Simulation summary

r²SCAN gives Ti₄Ni₂O in Fd3̄m a total magnetic moment per atom of 0.4 μB/atom.

r2SCAN+U predicts that Ag3UI2Br6 in C2/m has a total magnetic moment per atom of 0.0 μB/atom.

Boltzmann equation in the hybrid HSE06 gives Sr₃Co(CN)₃ in P6₃/m (temperature: 300) a direction-averaged lattice thermal conductivity κ_lat at 300 K from the HSE06 phonon BTE of 1.85 W/m·K, a HSE06-BTE phonon thermal conductivity at 300 K, minimised over all directions of 1.44 W/m·K, a lattice thermal conductivity anisotropy ratio κ_max/κ_min at 300 K (BTE, HSE06) of 1.86, a mean frequency-normalised phonon linewidth at 300 K from HSE06 Boltzmann transport of 3.80 % and a HSE06 BTE fraction of phonon thermal conductivity arising from intermode tunneling at 300 K of 15.00 %.

r2SCAN+rVV10 gives Bi₄SnSe₇ in P3̄m1 (at 300 K) a κ_L of 1.3 W/m·K, a κ_L (isotopically pure) of 1.3 W/m·K, a lattice thermal conductivity at a crystallite size of 100 nm of 1.0 W/m·K, a lattice component of thermal diffusivity of 0.95 mm²/s, a heat capacity at constant volume (C_v) of 1.41 MJ/(m³ K) and a heat-capacity-weighted anharmonic linewidth (% of frequency) of 4.7.

r²SCAN gives Ti₃Ni₅B₂ in P4/mbm an elastic shear modulus of 73 GPa and a Young's modulus of 195 GPa.

r2SCAN+rVV10 gives Sc₆Mg₅Hg in Cmmm (remark: the magnetic order is undecided) a highest magnetic moment on any atom of 0.21 μ_B, a saturation magnetisation μ_0M_s of 0.05 T, an abs(P(E_F)) of 19 % and an energetic preference for ferromagnetism over the lowest-lying alternative ordering of 3 meV per magnetic atom.

HSE06 with spin–orbit coupling predicts that mobile electrons in ordered MgTe₀.₇₅Se₀.₂₅ in R3m has a maximum power factor divided by relaxation time at 900 K with a Seebeck coefficient magnitude of at least 100 μV/K of 8.9 ×10¹⁰ W/(m K² s).

r2SCAN+rVV10 and r2SCAN gives Ba₄P₂S in Fd3̄m an electron Fröhlich coupling constant of 1.51, a stabilisation energy of the electron polaron of 44 meV, a polaron-renormalized electron effective mass of 0.62 m_e, an α_h of 3.24, a binding energy E_pol of a hole polaron of 96 meV and a polaronic hole mass of 4.8 m_e.